At the r2SCAN with HSE06 band edges level, the point defect Al$_{\mathrm{Sc}}$ in Al1 O6 Sc1 Te1 [#163] (in the growth limit that most favours this defect) (remark: further charges may be stable) shows an energy of defect formation with the Fermi level at the gap centre of 1.43 eV.
At the r2SCAN meta-GGA level, Ir1 O6 Sr1 Y2 [#14] shows an incompressibility of 122 GPa.
According to r2SCAN meta-GGA, N1 Nb2 Zr1 [#129] has a ρ$_{calc}$ of 7.858 g cm⁻³, a mean NN distance of 2.321 angstrom, a lattice constant a of 3.314 angstrom, a cell parameter along the c axis of 11.20 angstrom and a ⟨d$_{NN}$⟩ for Nb of 2.469 angstrom.
At the r2SCAN+rVV10 with independent particles and HSE06's gap, where absorption reaches 1 per μm level, Cu2 Hg1 S3 Si1 Te1 [#8] (remark: by direct transitions alone, 0.09 eV above the indirect gap) shows a photon energy at α = 1 × 10⁴ cm⁻¹ of 1.33 eV.
At the r2SCAN meta-GGA level, H1 N3 Pa2 [#12] shows an electron mass parallel to the b-axis of 2.5 m_0, an effective mass m$_{n}$* for electrons 15° away from the c axis of 7.1 m_0 and an electron effective mass m* along a direction tilted 15° from the reciprocal axis a* of 15 m_0.
According to HSEsol, Ni5 Pt1 [#187] (ε$_{biax}$ = -0.75% in the (0001) plane) (remark: doubtful) has an E(ε) − E(0) of 64.03 meV/atom and a mean biaxial stress (tension positive) of 0.716 GPa.
According to r2SCAN meta-GGA, Nb3PdAu [I4mm] has a computed energy gap of 0.00 eV.
According to r2SCAN+U, Na3CrF6 [P21/c] has a Pugh ratio (K/G) of 1.93, a longitudinal speed of sound of 5.35 km s⁻¹, a S-wave velocity V$_{S}$ of 2.97 km s⁻¹, an average sound velocity of 3.30 km s⁻¹, a θ$_{D}$ of 428 K and a minimum lattice thermal conductivity of 1.2 W/m·K.
At the r2SCAN meta-GGA level, Bi3 Cu1 S6 Sr1 [#26] (calculated at 300 K) shows a phonon thermal conductivity in the a direction inside one 100 nm grain of 1.2 W/m·K, a single-grain lattice thermal conductivity κ$_{l}$ (b axis, 100 nm grain) of 0.63 W/m·K and a lattice thermal conductivity κ$_{L}$ of an individual 100 nm crystallite along the c axis of 0.44 W/m·K.
At the r2SCAN meta-GGA level, Ag1 Au1 In3 Pd1 Y3 [#174] shows a volume of 22.5 Å3/atom.
According to r2SCAN meta-GGA, F2 K1 Mg2 Na1 O10 Si4 [#12] (calculated at 600 K) has an a-axis lattice thermal conductivity of 5.8 W/m·K, a κ$_{lat}$ (b axis) of 6.0 W/m·K and a c-axis lattice thermal conductivity of 0.94 W/m·K.
According to r2SCAN meta-GGA, α-Bi2O3 [P21/c] has a root mean square displacement (RMSD) of Bi along the crystallographic a axis at 298 K of 0.090 angstrom, a root mean square displacement (RMSD) of Bi along the crystallographic b axis at 298 K of 0.097 angstrom, an rms vibrational amplitude of bismuth in the c direction at 298 K of 0.099 angstrom, a root mean square displacement (RMSD) of O along the crystallographic a axis at 298 K of 0.105 angstrom, a root mean square displacement (RMSD) of O along the crystallographic b axis at 298 K of 0.121 angstrom and an rms vibrational amplitude of oxygen in the c direction at 298 K of 0.105 angstrom.